First-principles data

[DFT (r2SCAN)] W2MoAl in P42/mmc, tetragonal: real part of the dielectric function at 633 nm = 7.5, ε_2 at 633 nm = 30
[r2SCAN+rVV10] cubic SrHg(100) on top of cubic NaCl(100), fit 2 (remark: this method failed a lab check: work of separation): work of separation = 0.269 J/m^2
[DFT (r2SCAN)] RbLiSe in P-6m2, hexagonal: CBM effective mass = 0.31 m0
[DFT (PBEsol)] CsYCl2Br2 in R3m: formation energy per atom = -2.10 eV atom⁻¹
[r2SCAN+rVV10 with HSE06 band edges] rhombohedral BiAlO3(11-20) with a cubic ZnS(110) overlayer: E_v(ZnS) - E_v(BiAlO3) = 1.40 eV, E_c(ZnS) - E_c(BiAlO3) = 1.12 eV
[DFT (r2SCAN)] Ca2NiCu3Sn4 in P-4m2, tetragonal: DOS at E_F with SOC = 0.44 per eV per atom
[DFT (r2SCAN)] Zn2TeSe in Cm (remark: signs depend on the cell's orientation): second-order non-linear optical coefficient d11 = 38.9 pm/V, second-order non-linear optical coefficient d32 = -30.9 pm/V, second-order non-linear optical coefficient d13 = -21.9 pm/V, second-order non-linear optical coefficient d33 = 17.6 pm/V, second-order non-linear optical coefficient d31 = 15.3 pm/V, second-order non-linear optical coefficient d12 = -14.3 pm/V
[hybrid DFT (HSE06)] AgPS(100) surface in Pnma, orthorhombic, S-terminated, with Ag beneath, from the bulk band edges: surface electron affinity (EA) = 4.07 eV
[r2SCAN+rVV10] RbAgThSe3 in Cmcm, orthorhombic: mean vibrational wavenumber of the Rb sublattice = 70 cm-1, mean vibrational wavenumber of the Ag sublattice = 89 cm-1, mean vibrational wavenumber of the Th sublattice = 97 cm-1, mean vibrational wavenumber of the Se sublattice = 136 cm-1
[r2SCAN with HSE06 band edges] Ba3Hf2O7 in I4/mmm, tetragonal, nitrogen-for-oxygen substitution, 8g (0, 0.5, 0.1) (remark: further charges may be stable): triple donor level (3+/2+) below E_c = 4.17 eV, transition level (2+/0) above E_v = 1.37 eV, transition level (2+/0) below E_c = 3.82 eV, acceptor level (0/-) above E_v = 2.06 eV, acceptor level (0/-) below E_c = 3.13 eV
[DFT (r2SCAN)] Ca2Cu2Sn in Immm, orthorhombic: shear modulus μ = 29.8 GPa, elastic modulus (E) = 76.3 GPa, Poisson's coefficient ν = 0.28, ρ_calc = 4.95 g/cm^3, inverse volume compressibility = 56.6 GPa, universal anisotropy index (5G_V/G_R + K_V/K_R − 6) = 0.69
[DFT (PBEsol)] CdSnCl6 in R-3, rhombohedral: average volume per atom = 24.5 Å^3/atom